Compound; Symmetry; Theory; Energy above the hull (EAH) [meV/atom]; Cohesive energy of the solid [eV per atom]; DOS(EF) [per eV per atom]; Unenhanced Sommerfeld coefficient γ [mJ/(mol K²)]; Crystallographic density Dx [g/cm^3]
CoMn2B2; Cmmm, orthorhombic; DFT-r2SCAN; 39; 5.09; 0.34; 4.05; 6.89